Simulation summary

- ordered CoPdAs₀.₅P₀.₅ [P4mm, tetragonal]: r2SCAN interband ε2 (3 eV) 14, interband ε2 (5 eV) 7.6